Computed values

| Crystal | Symmetry | Theory | Remark | Result |
|---|---|---|---|---|
| a-As28Sb6Se14Te52 | - | r²SCAN+rVV10 | a learned potential made the glass | gravimetric density 5.257 g/cm^3; elastic modulus (E) 17.467 GPa; CN_avg 2.397; average bond length d_avg 2.660 Å; energy of formation from the elements 0.068 eV atom⁻¹ |
| Au4Li | Immm | DFT-r2SCAN | - | volumetric mass density 15.69 g/cm^3; ⟨dNN⟩ 2.775 Å; a 2.795 Å; b lattice parameter 4.162 Å; cell length c 14.47 Å; mean distance d_avg of the 12 nearest atoms from the Li site 2.846 Å |
| Al3Tb5 | P63/mcm | DFT-PBEsol | - | volumetric mass density 7.01 g/cm^3; energy above the convex hull of competing phases 83 meV/atom; DOS(EF) 1.26 per eV per atom |
| a-Si0.7Na0.3O1.55 | - | r²SCAN+rVV10 | a learned potential made the glass | gravimetric density 2.322 g/cm^3; elastic modulus (E) 53.502 GPa; mean cationic coordination number ⟨CN⟩ 4.267; average bond length d_avg 1.891 Å; energy of formation from the elements -2.835 eV atom⁻¹ |
| Cu3Pt2 | R-3m | DFT-r2SCAN | - | volumetric mass density 14.56 g/cm^3; energy above the convex hull of competing phases 34 meV/atom; cohesive energy per atom 4.74 eV atom⁻¹; DOS(EF) 0.36 per eV per atom |
| a-Zn0.79Ga0.12In0.09O1.105 | - | r²SCAN+rVV10 | a learned potential made the glass | gravimetric density 5.659 g/cm^3; elastic modulus (E) 93.131 GPa; mean cationic coordination number ⟨CN⟩ 4.255; average bond length d_avg 1.988 Å; energy of formation from the elements -1.628 eV atom⁻¹ |
| As7Cl3 | P-3 | r²SCAN+rVV10 | - | volumetric mass density 3.89 g/cm^3; energy above the convex hull of competing phases 23 meV/atom; cohesive energy per atom 2.88 eV atom⁻¹ |
| SrZrNSF | Pmmn | DFT-r2SCAN | - | volumetric mass density 4.58 g/cm^3; energy above the convex hull of competing phases 15 meV/atom; cohesive energy per atom 5.96 eV atom⁻¹ |
| Co6Fe5Mn | Immm | DFT-r2SCAN | - | volumetric mass density 8.27 g/cm^3; energy above the convex hull of competing phases -5 meV/atom; cohesive energy per atom 4.81 eV atom⁻¹; DOS(EF) 0.18 per eV per atom |
| CuBe3CoO5 | R3m | r²SCAN+U | - | volumetric mass density 4.76 g/cm^3; energy above the convex hull of competing phases 17 meV/atom |
| a-Al0.51Mg0.29Y0.2OxNy (N/(N+O) = 0.11) | - | r²SCAN+rVV10 | a learned potential made the glass | specific mass 3.57 g/cm^3 |
| FeTlTe2 | I-4m2 | r²SCAN+rVV10 | - | volumetric mass density 7.05 g/cm^3; energy above the convex hull of competing phases 57 meV/atom; cohesive energy per atom 3.21 eV atom⁻¹ |